Simulation summary

HSE run on RhFeCrGe (F-43m, No. 216) (remark: doubtful) finished: unit cell volume = 212.8 Å³, number of formula units Z = 4
MACE-MPA-0 (machine-learned potential) run on L10 CrPt (P4/mmm) finished: unit cell volume (2 atoms) = 28.72 Å³, volume per atom = 14.36 Å³
r2SCAN+rVV10 run on Bi2Se3 (R-3c) finished: unit cell volume (hexagonal axes, Z = 6) = 928.2 Å³
PET-MAD-S 1.6 (machine-learned potential) run on V2HfH4 (I41/a, No. 88) finished: unit cell volume (Z = 4) = 222.3 Å³
r²SCAN run on AlTa4SiB4 (P2/c, No. 13) finished: unit cell volume = 233.2 Å³, number of atoms in the cell = 20
r²SCAN run on AlZr2C (R-3m, No. 166) finished: unit cell volume (hexagonal axes) = 207.5 Å³, number of atoms in the cell = 12
r²SCAN run on MoHfZrN3 (I4mm, No. 107) finished: unit cell volume = 135.9 Å³, number of formula units Z = 2, volume per atom = 11.33 Å³
r²SCAN run on BeMgNa2F6 (Fm-3m, No. 225) finished: unit cell volume (40 atoms) = 402.4 Å³
r²SCAN run on IrTiNa2O6 (P21/c, No. 14) finished: unit cell volume (20 atoms) = 216.8 Å³
PET-OMAD-S (machine-learned potential) run on GaBSb2 (R3m, No. 160) finished: unit cell volume (hexagonal axes) = 273.1 Å³, number of formula units Z = 3, volume per atom = 22.76 Å³
revPBE run on LuYTa2O8 (P2) finished: unit cell volume (Z = 1) = 152.8 Å³, volume per atom = 12.73 Å³
MACE-MPA-0 (machine-learned potential) run on In4PAsSb2 (P3m1) finished: unit cell volume = 255.8 Å³, number of formula units Z = 1, volume per atom = 31.98 Å³
GGA-PBE run on VTiO3 (Pnma, No. 62) finished: unit cell volume (20 atoms) = 179.0 Å³
GGA-PBEsol run on Ti3ZrSi3Ge (Pm, No. 6) finished: unit cell volume = 124.4 Å³, number of formula units Z = 1
r²SCAN run on cubic perovskite RbMgF3 (Pm-3m) finished: unit cell volume = 66.46 Å³, number of atoms in the cell = 5
GGA-PBEsol run on MgCd2Te3 (P3m1) finished: unit cell volume (Z = 1) = 203.6 Å³, volume per atom = 33.94 Å³
r²SCAN run on Co2TiZrGe2 (Cm, No. 8) finished: unit cell volume = 176.5 Å³, number of atoms in the cell = 12
r²SCAN run on Cr2FeSe4 (C2/m, No. 12) finished: unit cell volume = 274.1 Å³, number of atoms in the cell = 14
r²SCAN run on Ru5Re2B13 (P3m1, No. 156) finished: unit cell volume (20 atoms) = 180.8 Å³, volume per atom = 9.040 Å³
r²SCAN run on CdBeO2 (Pna21) finished: unit cell volume (16 atoms) = 168.0 Å³
r2SCAN+rVV10 run on Pd3LaS4 (Pm-3n, No. 223) finished: unit cell volume = 306.1 Å³, number of formula units Z = 2
r²SCAN run on CrGe4 (I4/mmm) finished: unit cell volume (10 atoms) = 179.4 Å³
vdW-DF run on In5SbAs4 (I-4m2) finished: unit cell volume = 658.9 Å³, number of formula units Z = 2, volume per atom = 32.95 Å³
r²SCAN run on FeNiRh2 (P4/mmm) finished: unit cell volume = 51.12 Å³, number of formula units Z = 1